With PBEsol, we obtain for BeTa$_2$ (No. 140) a unit-cell volume of 173.6 Å³ and a number of formula units Z of 4. With PBEsol, we obtain for ZnHgSnGeP$_4$ (No. 82) a unit-cell volume of 354.6 Å³, a number of formula units Z of 2 and a volume per atom of 22.16 Å³. With r2SCAN+U, we obtain for Co$_2$SiO$_4$ (No. 62) a unit-cell volume (28 atoms) of 296.8 Å³ and a volume per atom of 10.60 Å³. With r2SCAN+rVV10, we obtain for Mg2In4Te5 (P-6m2) a unit-cell volume of 347.1 Å³ and a number of formula units Z of 1. Calculations on NaCuC$_2$ (No. 123) with PET-MAD-S 1.6 (machine-learned potential) yield a unit-cell volume of 67.95 Å³ and a number of formula units Z of 1. Calculations on Ta$_4$Ge$_3$C (No. 215) with PBE yield a unit-cell volume of 172.4 Å³, a number of atoms in the cell of 8 and a volume per atom of 21.55 Å³. With PBE, we obtain for ordered Cs$_{0.5}$Rb$_{0.5}$W$_2$O$_6$ (No. 216) a unit-cell volume (72 atoms) of 1134 Å³. With r2SCAN, we obtain for Pt$_3$Tl$_2$P (No. 191) a unit-cell volume of 249.0 Å³ and a number of atoms in the cell of 12. Calculations on Nb$_2$AlSb$_3$ (No. 115) with rSCAN yield a unit-cell volume (Z = 1) of 122.6 Å³. Calculations on CuAlB4 (P6/mmm) with r2SCAN yield a unit-cell volume of 50.52 Å³ and a number of atoms in the cell of 6. Calculations on Li2BrI (I-42d) with SevenNet-l3i5 (machine-learned potential) yield a unit-cell volume of 475.7 Å³ and a number of formula units Z of 4. With PBEsol, we obtain for cotunnite-type CaH2 (Pnma) a unit-cell volume (12 atoms) of 137.1 Å³.